At the r2SCAN level, CrAsTe (Pca2₁) shows a DOS effective mass md* of the conduction band of 1.4 m0, an electron effective density of states (Nc) at 300 K of 4.2e+19 cm⁻³, a separation between the lowest conduction band and the next one of the same spin of 0.00 eV, an exchange splitting between the conduction band minima of the two spin channels of 0.54 eV, an effective mass of holes of 0.36 m0 and a hole DOS effective mass of 0.71 m0.

According to r2SCAN+rVV10, Rb₂LiCuCl₄ (Fddd) has a DOS effective mass md* of the conduction band of 0.42 m0, an electron effective density of states (Nc) at 300 K of 6.8e+18 cm⁻³, a splitting between the lowest and second-lowest conduction bands of 1.20 eV, an effective mass of holes of 6.2 m0, a hole DOS effective mass of 9.2 m0 and a hole effective density of states (Nv) at 300 K of 7e+20 cm⁻³.

At the r2SCAN level, M'-GdTaO₄ shows a DOS effective mass md* of the conduction band of 3.7 m0, an electron effective density of states (Nc) at 300 K of 1.8e+20 cm⁻³, a separation between the lowest conduction band and the next one of the same spin of 0.10 eV, an effective mass of holes of 2.4 m0, a hole DOS effective mass of 2.4 m0 and a hole effective density of states (Nv) at 300 K of 9.2e+19 cm⁻³.

At the r2SCAN+rVV10 level, NaAg₂TcF₈ (P2/m) shows a DOS effective mass md* of the conduction band of 5.9 m0, an electron effective density of states (Nc) at 300 K of 3.6e+20 cm⁻³, a separation between the lowest conduction band and the next one of the same spin of 1.87 eV, an effective mass of holes of 1.4 m0, a hole DOS effective mass of 3.2 m0 and a hole effective density of states (Nv) at 300 K of 1.4e+20 cm⁻³.

According to r2SCAN, Sr2O(SO4) (C2/m) has a DOS effective mass md* of the conduction band of 0.54 m0, an electron effective density of states (Nc) at 300 K of 9.9e+18 cm⁻³, a splitting between the lowest and second-lowest conduction bands of 1.45 eV, an effective mass of holes of 2.5 m0, a hole DOS effective mass of 7.4 m0 and a hole effective density of states (Nv) at 300 K of 5.1e+20 cm⁻³.

According to r2SCAN+rVV10, KLiLa₂Br₈ (P2/m) has a DOS effective mass md* of the conduction band of 17 m0, an electron effective density of states (Nc) at 300 K of 1.8e+21 cm⁻³, a splitting between the lowest and second-lowest conduction bands of 0.07 eV, an effective mass of holes of 3.9 m0, a hole DOS effective mass of 7.4 m0 and a hole effective density of states (Nv) at 300 K of 5e+20 cm⁻³.

According to r2SCAN+rVV10, Sr3Ge2As4 (C2/c) has a DOS effective mass md* of the conduction band of 1.5 m0, an electron effective density of states (Nc) at 300 K of 4.7e+19 cm⁻³, a splitting between the lowest and second-lowest conduction bands of 0.21 eV, an effective mass of holes of 0.43 m0, a hole DOS effective mass of 0.59 m0 and a hole effective density of states (Nv) at 300 K of 1.1e+19 cm⁻³.

According to r2SCAN+U, AlTaW2O8 (P2/c) has a DOS effective mass md* of the conduction band of 3.2 m0, an electron effective density of states (Nc) at 300 K of 1.4e+20 cm⁻³, a separation between the lowest conduction band and the next one of the same spin of 0.00 eV, an effective mass of holes of 8.4 m0, a hole DOS effective mass of 12 m0 and a hole effective density of states (Nv) at 300 K of 9.8e+20 cm⁻³.